DFT results

r2SCAN+rVV10 run on Cs3Cu2NpCl9 (C2/m) finished: E above hull = 39 meV/atom, E_coh per atom = 3.72 eV/atom, density ρ = 4.38 g/cc, formation energy with SOC = -1.895 eV/atom